| Compound | Space group | System | Functional | Result |
|---|---|---|---|---|
| CuGaTeS | Cc | +2% biaxial strain in the (001) plane | HSE06 | longest distance from Cu to its first shell of neighbours 2.640 Å; strain normal to the (001) plane -2.233 % |
| CoCu4Al7 | Cmm2 | under 4 GPa | r2SCAN | longest distance from Cu to its first shell of neighbours 2.585 Å; change in volume -2.988 % |
| CuAuBi2Te6 | Cm | +2.4% uniaxial strain along [001] | HSE06 | longest distance from Cu to its first shell of neighbours 2.637 Å; mean transverse strain -0.759 % |